First-principles data

Pd2SnS12 in P1; derived from the RPA on formation and cohesion (on r2SCAN's orbitals); E_form(RPA) normalised by the number of S atoms: -0.21 eV